Simulation summary

According to r2SCAN+rVV10 with HSE06 band edges, ThN(100) on top of rhombohedral GeTe(112̄0) (remark: this method failed a lab check: a barrier's change between two metals on one substrate) has an electron barrier of 0.55 eV.
At the r2SCAN+rVV10 with HSE06 band edges level, P63/mmc Zr(0001) on P42/mnm GeO2(110) (remark: this method failed a lab check: a barrier's change between two metals on one substrate) shows an electron barrier of -0.06 eV and a hole barrier of 3.81 eV.
At the r2SCAN+rVV10 with HSE06 band edges level, P63/mmc Ti2AlN(0001) on Fddd Ag2SeO4(001) (remark: this method failed a lab check: a barrier's change between two metals on one substrate) shows an electron barrier of 0.0330 eV and a hole barrier of 2.00 eV.
At the r2SCAN+rVV10 with HSE06 band edges level, AuSn(101̄1) on top of SnO₂(100), fit 2 (remark: this method failed a lab check: a barrier's change between two metals on one substrate) shows an electron barrier of -0.368 eV and a hole barrier of 3.22 eV.
According to r2SCAN+rVV10 with HSE06 band edges, Fm-3m Cu(100) on R3c LiNbO3(11-20), fit 2 (remark: this method failed a lab check: a barrier's change between two metals on one substrate) has an electron barrier of 0.727 eV and a hole barrier of 4.31 eV.
At the r2SCAN with hybrid band edges level, amorphous B0.5Be0.5O0.91N0.23 on 4H-SiC (remark: a learned potential made the glass; this method failed a lab check: barrier for electrons) shows an electron barrier of 2.316 eV.
According to r2SCAN+rVV10 with HSE06 band edges, the Rh(001)–rhombohedral trifluoride-structured AlF₃(011̄2) interface has an electron barrier of 2.45 eV.